{"formula": "+2%-strained GaSb", "xc": "VASP (HSE06, coarse mesh)", "radiative recombination coefficient B [10⁻¹⁰ cm³/s]": 2.03, "log10 of the direct hhe Auger coefficient [cm⁶/s]": -27.28, "lowest indirect valley (X or L) energy above the direct valley [eV]": 0.295}
{"formula": "system of composition Ga4AsSb3", "xc": "VASP (HSE06, coarse mesh)", "radiative recombination coefficient B [10⁻¹⁰ cm³/s]": 0.783, "log10 of the direct eeh Auger coefficient [cm⁶/s]": -29.92, "lowest indirect valley (X or L) energy above the direct valley [eV]": -0.220}